First-principles data

Task: estimate the r2SCAN result for Ca3Au4Bi [R-3m].
Answer: states at the Fermi level 0.39 per eV per atom

Q: What does HSE06 give for LaCu3Ni4O12 [Im-3]?
A: The computed gap of one spin is 2.76 eV.